First-principles data

When the Nb-Rh compound NbRh₅ (space group Cmmm, no. 65) (-2.4% biaxial strain in the (010) plane, other dimensions held) is calculated with MACE-MPA-0 (machine-learned potential), the E(ε) − E(0) is 32.87 meV/atom and the direction-averaged in-plane stress σip (positive for tension) is -15.98 GPa.
When Ag₂HgSiSe₄ (space group I4̄2m, no. 121) (+4.5% shear strain between [110] and [001]) is calculated with DFT-r2SCAN, the E(ε) − E(0) is 2.794 meV/atom and the σ_shear is 0.779 GPa.
We ran EAM (force field) on the Ti-W compound Ti₂W₅ (space group C2/m, no. 12) (+1.6% uniaxial strain along [010], other dimensions held) and found that its E(ε) − E(0) is 4.885 meV/atom and its σ (uniaxial, tension positive) is 5.899 GPa.
We ran sX-LDA on tetradymite-type Sb₂SeTe₂ (space group R3̄m, no. 166) (+2.25% shear strain between [1-100] and [0001]) and found that its E(ε) − E(0) is 1.088 meV/atom and its σ_shear is 0.517 GPa.
We ran CHGNet 0.3.0 (machine-learned potential) on Ga₅P₃As₂ (space group C2, no. 5) (-3% biaxial strain in the (010) plane, other dimensions held) and found that its E(ε) − E(0) is 16.96 meV/atom and its direction-averaged in-plane stress σip (positive for tension) is -4.709 GPa.
We ran PET-OMat-S (machine-learned potential) on Ba₂InPO₆ (space group Fm3̄m, no. 225) (+0.75% biaxial strain in the (001) plane) and found that its E(ε) − E(0) is 1.059 meV/atom and its direction-averaged in-plane stress σip (positive for tension) is 1.730 GPa.
We ran PET-OMat-S (machine-learned potential) on the W-Mo-Ir-Cu compound WMoIrCu (space group Pmm2, no. 25) (+2% uniaxial strain along [010], other dimensions held) and found that its E(ε) − E(0) is 8.029 meV/atom and its σ (uniaxial, tension positive) is 8.588 GPa.
When IrN₂ (iridium nitride) (space group P2₁/c, no. 14) (-1.5% biaxial strain in the (100) plane) is calculated with DFT-r2SCAN (remark: doubtful: two programs disagree under PBEsol), the E(ε) − E(0) is 12.93 meV/atom.
When Mn5CoNi (space group R3m) (+2% biaxial strain in the (0001) plane, other dimensions held) is calculated with PET-OMAD-S (machine-learned potential), the E(ε) − E(0) is 16.22 meV/atom and the direction-averaged in-plane stress σip (positive for tension) is 12.04 GPa.
We ran DFT-r2SCAN on TlCu2InCl6 (space group R-3) (-0.75% uniaxial strain along [11-20]) and found that its E(ε) − E(0) is 0.054 meV/atom and its σ (uniaxial, tension positive) is -0.078 GPa.
When Sr₂CuGaO₃S (space group P4/nmm, no. 129) (+3.6% shear strain between [001] and [110]) is calculated with SevenNet-l3i5 (machine-learned potential), the E(ε) − E(0) is 2.901 meV/atom and the σ_shear is 1.713 GPa.
We ran PET-MAD-S 1.6 (machine-learned potential) on LaZnHfAs₃ (lanthanum zinc hafnium arsenide) (space group P2₁/m, no. 11) (+1.2% uniaxial strain along [001]) and found that its E(ε) − E(0) is 0.533 meV/atom and its σ (uniaxial, tension positive) is 0.660 GPa.
When Y2SnC (space group P63/mmc) (-2.4% uniaxial strain along [11-20]) is calculated with PET-OMat-S (machine-learned potential), the E(ε) − E(0) is 5.612 meV/atom and the σ (uniaxial, tension positive) is -3.310 GPa.
When the Ti-Co compound TiCo₇ (space group Fm3̄m, no. 225) (-2.25% biaxial strain in the (001) plane, other dimensions held) is calculated with DFT-PBEsol, the E(ε) − E(0) is 18.02 meV/atom and the direction-averaged in-plane stress σip (positive for tension) is -12.07 GPa.
When In₅NP₃As (space group Imm2, no. 44) (-3% uniaxial strain along [100], other dimensions held) is calculated with SevenNet-l3i5 (machine-learned potential), the E(ε) − E(0) is 7.636 meV/atom and the σ (uniaxial, tension positive) is -3.313 GPa.
We ran DFT (LDA) on RbTaF₃ (rubidium tantalum fluoride) (space group Pm3̄m, no. 221) (-2.25% biaxial strain in the (001) plane) (remark: doubtful) and found that its E(ε) − E(0) is 8.018 meV/atom.
When MnTiVO₄ (manganese titanium vanadium oxide) (space group Cm, no. 8) (-0.8% biaxial strain in the (010) plane) is calculated with MACE-MPA-0 (machine-learned potential), the E(ε) − E(0) is 1.083 meV/atom and the direction-averaged in-plane stress σip (positive for tension) is -1.933 GPa.
When Sn₆GeSi₃ (space group R3m, no. 160) (+1.5% biaxial strain in the (0001) plane) is calculated with DFT-PBEsol, the E(ε) − E(0) is 3.658 meV/atom and the direction-averaged in-plane stress σip (positive for tension) is 1.467 GPa.
We ran PBEsol+U on CdZn₃Se₄ (cadmium zinc selenide) (space group P4̄m2, no. 115) (+1.5% biaxial strain in the (110) plane, other dimensions held) and found that its E(ε) − E(0) is 4.203 meV/atom and its direction-averaged in-plane stress σip (positive for tension) is 1.881 GPa.
When Mo₃PtB₄ (molybdenum platinum boride) (space group Pmmm, no. 47) (+1% uniaxial strain along [100]) is calculated with PET-OMat-S (machine-learned potential), the E(ε) − E(0) is 0.780 meV/atom and the σ (uniaxial, tension positive) is 2.371 GPa.
We ran rVV10 on AlSnTe₃ (aluminum tin telluride) (space group P3̄1m, no. 162) (+2% biaxial strain in the (0001) plane, other dimensions held) and found that its E(ε) − E(0) is 7.920 meV/atom and its direction-averaged in-plane stress σip (positive for tension) is 1.817 GPa.
When cinnabar CdTe (+4.5% shear strain between [11-20] and [1-100]) is calculated with Stillinger-Weber (force field), the E(ε) − E(0) is 1.571 meV/atom and the σ_shear is 0.329 GPa.
When Ba₃PtO₄ (barium platinum oxide) (space group I4/mmm, no. 139) (+0.5% biaxial strain in the (001) plane) is calculated with DFT-PBEsol, the E(ε) − E(0) is 0.872 meV/atom and the direction-averaged in-plane stress σip (positive for tension) is 1.569 GPa.
When alpha-AgGaO2 (space group R-3m) (+3% uniaxial strain along [1-100]) is calculated with DFT-PBEsol, the E(ε) − E(0) is 6.009 meV/atom and the σ (uniaxial, tension positive) is 5.673 GPa.